DFT results

| Compound | Method | Cell volume V [Å³] | Number of atoms in the cell | Volume per atom [Å³] |
|---|---|---|---|---|
| fct PtCo | GGA-PBE | 27.05 | 2 | 13.53 |